First-principles data

Compound & Functional & √⟨u²⟩ per Cartesian component for K at 298 K [Å] & √⟨u²⟩ per Cartesian component for Cu at 298 K [Å] & √⟨u²⟩ per Cartesian component for Cl at 298 K [Å] \\
\hline
sanguite (Cl3CuK) & r2SCAN & 0.174 & 0.153 & 0.158 \\